| Formula | Symmetry | Case | Functional | Result |
|---|---|---|---|---|
| Ca2ScWO6 | C2/m | - | r²SCAN+U | quadrupole coupling size (Sc) 15.4 MHz; highest NQR line (Sc) 3.25 MHz; field gradient Vzz (W) 9.62 ×10²¹ V/m²; field gradient's asymmetry (W) 0.50 |
| TiSnO4 | I-4m2 | - | PBEsol+U | lowest optical phonon at the zone centre (negative if imaginary) 156.1 cm⁻¹; mean electronic relative permittivity 4.949; long-wavelength refractive index (mean over directions) 2.224; birefringence (extraordinary less ordinary index) -0.032 |
| Ba2VO4 | I4/mmm | - | DFT-r2SCAN | Neel temperature 88 K; mean field temperature 207 K; Curie Weiss temperature -198 K; magnon bandwidth 121 meV; fastest magnon speed 52 km/s |
| FePt5 | Amm2 | - | DFT-r2SCAN | mean Bader basin volume (Fe) 9.9 Å³; mean Bader basin volume (Pt) 16.0 Å³ |
| HfNbC | Pmn2_1 | neutral point defect V_C, C-rich limit | DFT-r2SCAN | defect formation energy 2.66 eV |
| Ca3Pt2Ga2 | Pbcm | neutral Ga vacancy, site 4d at 0.36 0.59 0.25, Ga-rich | DFT-r2SCAN | defect formation energy 1.99 eV |
| W3Mo5 | Amm2 | - | DFT-r2SCAN | mean Bader basin volume (W) 16.6 Å³; mean Bader basin volume (Mo) 15.2 Å³ |
| Zr3Pd4As4 | I-42m | - | PET-OMAD-S (machine-learned potential) | lowest optical phonon at the zone centre (negative if imaginary) 66.26 cm⁻¹ |